Computed values

At the r2SCAN meta-GGA level, half-Heusler LuPtBi (F-43m) shows a conventional cell volume of 290.8 Å³, a number of formula units Z of 4 and a volume per atom of 24.23 Å³.
At the DFT (PBEsol) level, c-ZrO2 shows a unit cell volume (Z = 4) of 130.9 Å³ and a volume per atom of 10.91 Å³.
According to PET-MAD-S 1.6 (machine-learned potential), Au2ZnSiS4 (Pc) has a cell volume (Z = 2) of 356.1 Å³.
At the SevenNet-l3i5 (machine-learned potential) level, TaNbGe (Pnma) shows a unit cell volume (Z = 4) of 208.4 Å³.
At the r2SCAN meta-GGA level, ScB3C3 (Pmm2) shows a unit cell volume of 135.5 Å³, a number of formula units Z of 2 and a volume per atom of 9.680 Å³.
At the HISS level, Mg4SSe2Te (Pmm2) shows a unit cell volume of 214.8 Å³ and a number of atoms in the cell of 8.
According to DFT (PBEsol), Sr2Pt3AuGa4 (P-4m2) has a cell volume V of 198.2 Å³, a number of atoms in the cell of 10 and a volume per atom of 19.82 Å³.
According to DFT (PBEsol), BGaP2 (R3m) has a volume of the unit cell (hexagonal axes) of 187.4 Å³, a number of atoms in the cell of 12 and a volume per atom of 15.62 Å³.
According to HSE06 hybrid DFT, LiFeO2 (Cmc21) has a volume of the unit cell (Z = 12) of 440.2 Å³.
According to r2SCAN meta-GGA, Li5Nb5W3O24 (P1) has a unit cell volume (37 atoms) of 420.3 Å³.
At the r2SCAN meta-GGA level, C14 YRu2 shows a unit-cell volume of 211.4 Å³ and a number of atoms in the cell of 12.
According to AM05, FeSb2 (I4/mcm) has a cell volume V (12 atoms) of 226.8 Å³.
At the r2SCAN+U level, Li3Cu2Mg2Cr3O10 (C2/m) shows a volume of the conventional unit cell (Z = 2) of 362.4 Å³ and a volume per atom of 9.060 Å³.
At the r2SCAN meta-GGA level, Co4ZrTaSi4 (Cmmm) shows a volume of the conventional unit cell (20 atoms) of 256.9 Å³.
According to DFT-LDA, zincblende Si0.5Ge0.5 has a volume of the unit cell of 164.7 Å³ and a number of atoms in the cell of 8.
According to r2SCAN meta-GGA, PbCd2SnTe4 (Pmmm) has a unit-cell volume of 246.0 Å³, a number of atoms in the cell of 8 and a volume per atom of 30.74 Å³.
According to HSE06 hybrid DFT, HgZn3Se4 (P-4m2) has a unit cell volume of 196.8 Å³ and a number of formula units Z of 1.
At the r2SCAN meta-GGA level, Gd2O2(OH)Cl (Pm) shows a conventional cell volume of 99.05 Å³ and a number of atoms in the cell of 7.
At the r2SCAN meta-GGA level, Li2BaSe2 (P-3m1) shows a cell volume of 127.9 Å³ and a number of atoms in the cell of 5.
At the rSCAN level, LuPd2Si2 (I4/mmm) shows a cell volume of 165.4 Å³ and a number of formula units Z of 2.
At the r2SCAN meta-GGA level, Bi2O3 (P23) shows a volume of the unit cell of 1072 Å³ and a number of atoms in the cell of 60.
At the DFT (PBE) level, Ba2Mn3CuSb4 (I-42d) shows a volume of the conventional unit cell (Z = 4) of 1062 Å³.
At the DFT (PBE) level, KFe2F7 (Immm) shows a unit cell volume of 614.0 Å³ and a number of atoms in the cell of 40.
According to DFT (PBEsol), CoNi (C2/m) has a volume of the unit cell (Z = 4) of 83.23 Å³.